First-principles data

| crystal | space group | system | method | remark | result | measured |
|---|---|---|---|---|---|---|
| Fe2Ni3Pd3 | Pmmm | - | DFT-r2SCAN | - | total magnetic moment per atom 1.25 μB per atom | - |
| Au1 Co1 La6 Ru2 | R3 | - | DFT-r2SCAN | - | plasma energy ħω_p 2.23 eV; r.m.s. Fermi speed 3.25 ×10⁵ m/s; electrical resistivity times electron MFP 34.2 ×10⁻¹⁶ Ω m²; minimum plasma frequency 2.08 eV; maximum plasma frequency 2.50 eV; ρ × λ (best axis) 27.1 ×10⁻¹⁶ Ω m² | - |
| rock-salt BaTe | - | (110) surface, BaTe termination above BaTe, from the bulk band edges | DFT-HSE06 | - | surface electron affinity (EA) 2.52 eV | BaTe (cubic, Fm-3m): surface electron affinity 1.43 eV (298 K) |
| Cu3 S4 Ta1 | Pmn21 | - | DFT-r2SCAN | - | convex hull distance ΔE_hull 64 meV per atom; atomisation energy per atom 4.59 eV/atom; density ρ 5.53 g cm⁻³; heat of formation with spin-orbit effects included -0.656 eV/atom | - |
| Fe3 Ge2 La1 | P63/mmc | - | DFT-r2SCAN | - | 11 component of the elastic stiffness tensor in Voigt notation 186 GPa; 12 component of the elastic stiffness tensor in Voigt notation 98.0 GPa; 13 component of the elastic stiffness tensor in Voigt notation 53.8 GPa; 33 component of the elastic stiffness tensor in Voigt notation 156 GPa; 44 component of the elastic stiffness tensor in Voigt notation 68.0 GPa | - |
| La1 Li3 Np2 S6 | C2/m | - | DFT-r2SCAN | - | energy offset ΔE to the next same-spin valence band 0.00 eV | - |
| O6 P1 Sc1 | P21/c | - | DFT-r2SCAN | - | B/G ratio 3.82; longitudinal sound velocity 6.21 km/s; shear sound velocity 2.74 km/s; average sound velocity 3.09 km/s; Debye temperature (ΘD) 358 K; lower limit of lattice thermal conductivity 0.99 W m-1 K-1 | - |
| Ga4 O8 Ti1 | C2/m | - | DFT-r2SCAN | - | convex hull distance ΔE_hull 5 meV per atom; atomisation energy per atom 5.35 eV/atom; density ρ 5.21 g cm⁻³ | - |
| Al3 Mo3 Nb1 Ti1 | Pmm2 | - | DFT-PBEsol | - | theoretical bandgap energy 0.00 eV | - |
| Cd1 In2 O6 Si1 | R3 | - | DFT-PBEsol | without LO-TO splitting | highest-frequency Γ mode without LO–TO splitting 679 cm-1 | - |
| Ag2MgSnS4 | P-42m | - | DFT-r2SCAN | - | volume 23.9 A^3/atom | - |
| C1 Ga1 Ta3 | Cmcm | - | DFT-r2SCAN | - | interband part of Im ε(ω) at a photon energy of 3 eV 16; interband part of Im ε(ω) at a photon energy of 5 eV 9.8 | - |
| B2 In1 O6 Y1 | R-3 | (10-14) surface, O termination above O and YInB2O2 | DFT-r2SCAN | - | E − E_VBM of occupied surface states 0.48 eV; energy separation of unfilled surface states below the conduction-band bottom 0.31 eV; directionally averaged tensile surface stress 1.6 N/m | - |
| Li1 Te6 Th2 Tl3 | C2/m | - | r²SCAN+rVV10 | - | enthalpy of formation -1.01 eV/atom | - |
| NaZnCdGaO4 | I-4 | - | DFT-PBEsol | doubtful | average ε∞ 4.376; n∞ (orientational average) 2.092 | - |
| Zn2GaAl9 | P4/mmm | - | DFT-r2SCAN | - | enthalpy of formation 0.05 eV/atom | - |